Simulation summary

- tetragonal Fe₂ThSi₂ (I4/mmm), element: Fe: r²SCAN ⁵⁷Fe ΔδIS (max − min over sites) 0.00 mm/s, ⁵⁷Fe quadrupole splitting 0.27 mm/s
- rhombohedral LaFeO3 (R-3c), element: Fe: r²SCAN ⁵⁷Fe ΔδIS (max − min over sites) 0.00 mm/s, ⁵⁷Fe quadrupole splitting 0.19 mm/s